Calculated properties

At the DFT (r2SCAN) level, Sr₂Pd₄In₅ intermetallic (Fmmm) shows a color coordinate L* of 80, a CIELAB a* of 2, a CIELAB b* of 9 and a C*_ab of 9.
According to DFT (r2SCAN), Sc₆Mg₂CN (Fm-3m) has a per-atom electron population of the occupied Sc(3d) states of 1.8, an occupied Sc 3d band center relative to the Fermi level of -1.48 eV, a per-atom electron population of the occupied C(2p) states of 3.6, an occupied C 2p band center relative to the Fermi level of -2.52 eV, a per-atom electron population of the occupied N(2p) states of 4.3 and an occupied N 2p band center relative to the Fermi level of -4.05 eV.
At the HSE06+SOC level, free carriers (electrons) in defect chalcopyrite CdIn₂Te₄ shows a maximum S²σ/τ at 300 K for abs(S) ≥ 100 μV/K of 1.4 ×10¹⁰ W/(m K² s) and a maximum S²σ/τ at 600 K for abs(S) ≥ 100 μV/K of 17 ×10¹⁰ W/(m K² s).
According to DFT (r2SCAN), La₃RuIr₂In₃ intermetallic (P-62m) has a cell volume per atom of 23.2 Å3/atom.
At the r2SCAN+rVV10 level, MnAsTe₄ (P2/m) shows an enthalpy of formation of -0.15 eV/atom.
At the DFT (r2SCAN) level, Cu as a dilute alloying solute in iron cobalt silicide (Fe₇Co₁₂Si₅) (C2/m) shows a solution energy of Cu relative to its pure element of -0.19 eV, an enthalpy of solution of Cu at saturation of -0.19 eV, a misfit volume of Cu of -3.5 Å3 and a heat of solution at saturation minus that from the element of 0.00 eV.
According to r2SCAN+rVV10, monolayer GaS on Cu3Au(111) has a rigid work of separation of 0.513 J/m^2, a vertical distance between the monolayer and the surface of 2.595 Å, a work function Φ of the contact of 4.894 eV and a vacuum level change (sheet-covered minus bare surface) of -0.775 eV.
According to DFT (r2SCAN), Sc₁₂Ni₆Pd intermetallic (Im-3) has an electric field gradient V_zz at Sc of -1.47 ×10²¹ V/m², an EFG asymmetry parameter η at the Sc site of 0.62, a modulus of the scandium nuclear quadrupole coupling e²Qq/h of 7.84 MHz, a Sc NQR frequency ν_NQR (highest line) of 1.61 MHz, an electric field gradient V_zz at Ni of -6.88 ×10²¹ V/m² and an EFG asymmetry parameter η at the Ni site of 0.88.
According to hybrid DFT (HSE06), magnesium oxide (MgO) (Pm-3m) has a calculated minimum vertical band gap of 5.354 eV. Measurements on MgO (rock-salt, Fm-3m) find a band gap of 7.8 eV (approximate).
According to DFT (r2SCAN), a (211) slab of aluminum silicide (Al₃₁Si) (Pm-3m) has a surface energy per unit area of 1.04 J/m^2.
At the r2SCAN+rVV10 level, Ga2Te5 (Cmc21) shows a mean vibrational wavenumber of the Ga sublattice of 157 1/cm and a mean vibrational wavenumber of the Te sublattice of 98 1/cm.
According to r2SCAN+rVV10, PuHfBr6 (C2/m) has an enthalpy of formation of -1.66 eV/atom.
According to r2SCAN+U, iron indium aluminum oxide (FeIn₂AlO₆) (R3) (T = 300 K) has a κ_lat (a axis) of 11 W/mK, a κ_lat (b axis) of 11 W/mK and a LTC along the c-axis of 11 W/mK.
At the DFT (r2SCAN) level, Hf2TiNi2 (P4/mbm) shows an absorption cross section per particle volume (C_abs/V) for a small sphere immersed in water, 400 to 700 nm of 17 μm²/μm³ and an absorption cross section per particle volume (C_abs/V) for a small sphere immersed in water, 700 to 1350 nm of 4.4 μm²/μm³.
At the HISS level, a film with its surfaces parallel to the (110) planes of ZrTiCu intermetallic (thickness ~9 Å, Li replacing the outermost Cu atoms) shows a density of states within about 0.2 eV of the Fermi energy of 0.421 states/eV per atom, a spin polarisation in the vicinity of the Fermi level of -32.32 % and a largest atomic spin magnetic moment of 1.496 μB.
At the r2SCAN+rVV10 level, melt-quenched amorphous Hf₂₆.₈Zr₃.₇Lu₃.₄O₆₆.₁ (remark: a learned potential made the glass) shows a Born effective charge averaged over Hf atoms of 5.04 e, a Born effective charge averaged over Lu atoms of 3.77 e, a Born effective charge averaged over O atoms of -2.53 e and a Born effective charge averaged over Zr atoms of 5.12 e.